First-principles data

We ran r2SCAN+rVV10 with HSE06 band edges on a H interstitial defect (H_i) in IrTe6Br3 (R-3c) (growth conditions most conducive to defect formation) (remark: further charges may be stable) and found that its formation energy at the VBM for charge state +1 is 0.38 eV and its formation energy at the VBM for charge state -1 is 2.97 eV.
We ran r2SCAN with HSE06 band edges on a vacant As site (VAs) in skutterudite IrAs3 (growth conditions most conducive to defect formation) (remark: further charges may be stable) and found that its formation energy at the VBM for charge state -1 is 3.49 eV and its formation energy at the VBM for charge state -2 is 3.67 eV.